{"compound": "Sn1 Te4 Y2", "space_group": "Cm", "method": "HSE06 hybrid DFT", "computed min. direct gap [eV]": 1.285, "directional harmonic mean hole mass ⟨1/mh*⟩⁻¹ [mₑ]": 0.779}